Calculated properties

Within HSE06 with spin–orbit coupling, Cu2HgGeSe2S2 [C2] is found to have a maximum hole effective mass over all directions of 1.7 mₑ, a hole DOS mass mdh of 0.65 mₑ and an effective density of states at the valence band edge at 300 K of 1.3e+19 cm^-3.